HSE06 run on θ-Al2O3 (C2/m), Mg on Al's site next to a vacancy of Al (remark: the host may rearrange around Mg_Al–v_Al(+1); Mg_Al–v_Al can rearrange into a lower defect) finished: net spin moment (charge +1) = 1 μB
HSE06 run on beta-Ga2O3 (C2/m), S on O's site next to interstitial Ga finished: net spin moment (charge +1) = 0 μB
HSE06 run on zinc oxide, (Ag_Zn + Li_Zn) complex finished: net spin moment (charge 0) = 2 μB, net spin moment (charge -1) = 1 μB, net spin moment (charge -2) = 0 μB
HSE06 run on hexagonal lanthanum oxide (P-3m1), (N_O + N_O) complex (remark: a level of N_O–N_O may be missing) finished: net spin moment (charge +3) = 1 μB, net spin moment (charge +2) = 2 μB, net spin moment (charge -2) = 0 μB
HSE06 run on molybdenite (molybdenum disulfide) (P6₃/mmc), point defect P_S finished: net spin moment (charge -1) = 0 μB
HSE06 run on 2H-tungsten diselenide, point defect Re_W (remark: the donor level of Re_W is probably too deep) finished: net spin moment (charge +1) = 0 μB, net spin moment (charge 0) = 1 μB, net spin moment (charge -1) = 0 μB
HSE06 run on IGZO (P2/m), (Mg_Zn + N_O) complex, alloy in an ordered configuration finished: net spin moment (charge 0) = 1 μB, net spin moment (charge -1) = 0 μB
HSE06 run on 4H-silicon carbide (P6₃mc), (O_C + Nᵢ) complex (remark: O_C–N_i(+1) can rearrange into a lower defect; O_C–N_i can rearrange into a lower defect) finished: net spin moment (charge +1) = 0 μB
HSE06 run on gallium arsenide, (Cu_Ga + Si_Ga) complex finished: net spin moment (charge 0) = 1 μB, net spin moment (charge -1) = 0 μB
HSE06 run on indium phosphide, (Cd_In + Cd_In) complex (remark: the host may rearrange around Cd_In–Cd_In(+1)) finished: net spin moment (charge +1) = 1 μB